First-principles data

tetragonal Ca2Rh3PtSb4 [P-4m2, #115] / r2SCAN / permittivity at 633 nm (ε1) -3.7 / permittivity at 633 nm (ε2) 8.7
Ni5Ga2Al [Cmmm] / r2SCAN / permittivity at 633 nm (ε1) -9.7 / permittivity at 633 nm (ε2) 17
NbV2Ga2 [C2/m] / r2SCAN / permittivity at 633 nm (ε1) 3.8 / permittivity at 633 nm (ε2) 23
hexagonal Ca2NiCu3 [P63/mmc, #194] / r2SCAN / permittivity at 633 nm (ε1) -8.9 / permittivity at 633 nm (ε2) 14
NbWMo2 [P4/mmm] / r2SCAN / permittivity at 633 nm (ε1) -2.8 / permittivity at 633 nm (ε2) 24
orthorhombic CaYGa6 [Pmm2, #25] / r2SCAN / permittivity at 633 nm (ε1) -10 / permittivity at 633 nm (ε2) 28
tetragonal Y2Ni3Ga4Al [P-4m2, #115] / r2SCAN / permittivity at 633 nm (ε1) -6.0 / permittivity at 633 nm (ε2) 14
monoclinic SrRhBi [P21/m, #11] / r2SCAN+rVV10 / permittivity at 633 nm (ε1) 5.8 / permittivity at 633 nm (ε2) 17
cubic TiFePdGa [F-43m, #216] / r2SCAN / permittivity at 633 nm (ε1) 7.3 / permittivity at 633 nm (ε2) 20
orthorhombic Sr4PdIn3 [Pmm2, #25] / r2SCAN / permittivity at 633 nm (ε1) -7.0 / permittivity at 633 nm (ε2) 11
tetragonal BaMgZn2Al [I4mm, #107] / r2SCAN / permittivity at 633 nm (ε1) -14 / permittivity at 633 nm (ε2) 18
hexagonal GaHf3N2 [P63/mmc, #194] / r2SCAN / permittivity at 633 nm (ε1) -2.8 / permittivity at 633 nm (ε2) 27